First-principles data

## rhombohedral Ho2Zn17 (R-3m, rhombohedral)
DFT (r2SCAN) results
E above hull: 0.0 meV/atom
density of states at the Fermi level: 0.21 per eV per atom
unrenormalised electronic heat capacity coefficient: 9.3 mJ/(mol K²)
crystal density: 8.22 g/cc

## orthorhombic VMo2Al (Ama2, orthorhombic)
DFT (r2SCAN) results
E above hull: 5 meV/atom
cohesive energy per atom: 5.15 eV atom⁻¹
density of states at the Fermi level: 0.59 per eV per atom
unrenormalised electronic heat capacity coefficient: 5.56 mJ/(mol K²)
crystal density: 7.66 g/cc

## TbNiAl4 (Cmcm)
DFT (r2SCAN) results
E above hull: 0.0 meV/atom
density of states at the Fermi level: 0.33 per eV per atom
unrenormalised electronic heat capacity coefficient: 4.62 mJ/(mol K²)
crystal density: 5.28 g/cc

## Ce3Cm5N8 (R-3m)
DFT (r2SCAN) results
E above hull: 0.0 meV/atom
cohesive energy per atom: 5.94 eV atom⁻¹
density of states at the Fermi level: 0.43 per eV per atom
unrenormalised electronic heat capacity coefficient: 1.21 ×10⁻⁴ k_B/K per atom
crystal density: 11.39 g/cc
total magnetic moment: 0.00 μB per formula unit

## orthorhombic CuGa5 (Cmmm, orthorhombic)
DFT (r2SCAN) results
E above hull: 132 meV/atom
cohesive energy per atom: 2.93 eV atom⁻¹
density of states at the Fermi level: 0.36 per eV per atom
unrenormalised electronic heat capacity coefficient: 5.16 mJ/(mol K²)
crystal density: 6.54 g/cc

## orthorhombic MgAlSi (Pnma, orthorhombic)
DFT (r2SCAN) results
E above hull: 77 meV/atom
cohesive energy per atom: 3.35 eV atom⁻¹
density of states at the Fermi level: 0.24 per eV per atom
unrenormalised electronic heat capacity coefficient: 1.71 mJ/(mol K²)
crystal density: 2.51 g/cc

## Cs3PbU3Se8 (R-3m)
r2SCAN+rVV10 results
E above hull: 0.0 meV/atom
cohesive energy per atom: 4.49 eV atom⁻¹
density of states at the Fermi level: 0.29 per eV per atom
unrenormalised electronic heat capacity coefficient: 10.3 mJ/(mol K²)
crystal density: 6.15 g/cc
E_form (SOC): -1.470 eV atom⁻¹

## Ru5AuGa6 (Immm)
DFT (r2SCAN) results
E above hull: 0.0 meV/atom
cohesive energy per atom: 4.66 eV atom⁻¹
density of states at the Fermi level: 0.28 per eV per atom
unrenormalised electronic heat capacity coefficient: 7.9 mJ/(mol K²)
crystal density: 11.22 g/cc
E_form (SOC): -0.335 eV atom⁻¹

## cubic HfNbCr4 (F-43m, cubic)
DFT (r2SCAN) results
E above hull: 102 meV/atom
cohesive energy per atom: 4.36 eV atom⁻¹
density of states at the Fermi level: 0.54 per eV per atom
unrenormalised electronic heat capacity coefficient: 7.56 mJ/(mol K²)
crystal density: 9.36 g/cc
E_form (SOC): 0.098 eV atom⁻¹

## orthorhombic ScCu6Ga6 (Immm, orthorhombic)
DFT (r2SCAN) results
E above hull: 0.0 meV/atom
cohesive energy per atom: 3.69 eV atom⁻¹
density of states at the Fermi level: 0.23 per eV per atom
unrenormalised electronic heat capacity coefficient: 7.2 mJ/(mol K²)
crystal density: 7.76 g/cc

## KAgZrTeSe2 (P21/m)
r2SCAN+rVV10 results
E above hull: 0.0 meV/atom
cohesive energy per atom: 4.18 eV atom⁻¹
density of states at the Fermi level: 0.03 per eV per atom
unrenormalised electronic heat capacity coefficient: 0.42 mJ/(mol K²)
crystal density: 5.40 g/cc
E_form (SOC): -1.184 eV atom⁻¹

## Y3Co6Ge5 (Pmmn)
DFT (r2SCAN) results
E above hull: 58 meV/atom
cohesive energy per atom: 4.77 eV atom⁻¹
density of states at the Fermi level: 0.41 per eV per atom
unrenormalised electronic heat capacity coefficient: 13.4 mJ/(mol K²)
crystal density: 7.29 g/cc

## orthorhombic Sr3Au8Ge3 (Pnnm, orthorhombic)
DFT (r2SCAN) results
E above hull: 31 meV/atom
cohesive energy per atom: 3.72 eV atom⁻¹
density of states at the Fermi level: 0.30 per eV per atom
unrenormalised electronic heat capacity coefficient: 9.9 mJ/(mol K²)
crystal density: 11.37 g/cc
E_form (SOC): -0.546 eV atom⁻¹

## Ni14RhPt (Amm2)
DFT (r2SCAN) results
E above hull: 37 meV/atom
cohesive energy per atom: 4.75 eV atom⁻¹
density of states at the Fermi level: 1.07 per eV per atom
unrenormalised electronic heat capacity coefficient: 40.3 mJ/(mol K²)
crystal density: 10.36 g/cc
E_form (SOC): 0.013 eV atom⁻¹

## PtZn2Al (P63/mmc)
DFT (r2SCAN) results
E above hull: 37 meV/atom
cohesive energy per atom: 3.63 eV atom⁻¹
density of states at the Fermi level: 0.21 per eV per atom
unrenormalised electronic heat capacity coefficient: 2.00 mJ/(mol K²)
crystal density: 9.48 g/cc
E_form (SOC): -0.571 eV atom⁻¹

## rhombohedral Hf2WCr3 (R-3m, rhombohedral)
DFT (r2SCAN) results
E above hull: 85 meV/atom
cohesive energy per atom: 5.15 eV atom⁻¹
density of states at the Fermi level: 0.43 per eV per atom
unrenormalised electronic heat capacity coefficient: 6.12 mJ/(mol K²)
crystal density: 12.27 g/cc
E_form (SOC): 0.042 eV atom⁻¹

## tetragonal Mg4Rh3Cu (I4/mmm, tetragonal)
DFT (r2SCAN) results
E above hull: 2 meV/atom
cohesive energy per atom: 3.80 eV atom⁻¹
density of states at the Fermi level: 0.31 per eV per atom
unrenormalised electronic heat capacity coefficient: 5.76 mJ/(mol K²)
crystal density: 6.60 g/cc

## monoclinic Sn5GeTe7 (C2/m, monoclinic)
r2SCAN+rVV10 results
E above hull: 38 meV/atom
cohesive energy per atom: 3.19 eV atom⁻¹
density of states at the Fermi level: 0.45 per eV per atom
unrenormalised electronic heat capacity coefficient: 13.9 mJ/(mol K²)
crystal density: 6.31 g/cc
E_form (SOC): -0.191 eV atom⁻¹

## La4In5Ge2 (P2/m)
DFT (r2SCAN) results
E above hull: 68 meV/atom
cohesive energy per atom: 3.92 eV atom⁻¹
density of states at the Fermi level: 0.56 per eV per atom
unrenormalised electronic heat capacity coefficient: 14.4 mJ/(mol K²)
crystal density: 6.73 g/cc

## monoclinic Y2Cr3Si4 (P2_1/c, monoclinic)
DFT (r2SCAN) results
E above hull: 123 meV/atom
cohesive energy per atom: 4.61 eV atom⁻¹
density of states at the Fermi level: 0.48 per eV per atom
unrenormalised electronic heat capacity coefficient: 10.08 mJ/(mol K²)
crystal density: 4.89 g/cc

## tetragonal ScNi2Al2 (P4/nmm, tetragonal)
DFT (r2SCAN) results
E above hull: 138 meV/atom
cohesive energy per atom: 4.62 eV atom⁻¹
density of states at the Fermi level: 0.54 per eV per atom
unrenormalised electronic heat capacity coefficient: 6.40 mJ/(mol K²)
crystal density: 4.79 g/cc

## HfCu2Zn4 (I4/mmm)
DFT (r2SCAN) results
E above hull: 82 meV/atom
cohesive energy per atom: 2.98 eV atom⁻¹
density of states at the Fermi level: 0.43 per eV per atom
unrenormalised electronic heat capacity coefficient: 7.14 mJ/(mol K²)
crystal density: 9.55 g/cc
E_form (SOC): -0.120 eV atom⁻¹

## monoclinic Ba2Zn2Sb3 (C2/m, monoclinic)
r2SCAN+rVV10 results
E above hull: 20 meV/atom
cohesive energy per atom: 3.13 eV atom⁻¹
density of states at the Fermi level: 0.02 per eV per atom
unrenormalised electronic heat capacity coefficient: 0.35 mJ/(mol K²)
crystal density: 5.84 g/cc
E_form (SOC): -0.820 eV atom⁻¹

## CaAgGa3 (I4mm)
DFT (r2SCAN) results
E above hull: 26 meV/atom
cohesive energy per atom: 3.07 eV atom⁻¹
density of states at the Fermi level: 0.35 per eV per atom
unrenormalised electronic heat capacity coefficient: 4.10 mJ/(mol K²)
crystal density: 5.95 g/cc